Formula, Symmetry, Functional, Wavelength at the reflectance minimum [nm], Reflectance at the dip [%]
Cr3Fe, Cmmm, r²SCAN, 460, 50
La6P3TeSe2, "C2/m, #12", r2SCAN+rVV10, 410, 25
W3V13, "Amm2, #38", r²SCAN, 420, 51
TaHfN2, "Pbcm, #57", r²SCAN, 610, 29
GaPtMnTi, "F-43m, #216", r²SCAN, 700, 50
Ti2Co4Al3, P-3m1, r²SCAN, 740, 45
ZrHf2Mg2, "I4/mmm, #139", r²SCAN, 400, 53
Rh2CaGe2, "I4/mmm, #139", r²SCAN, 440, 40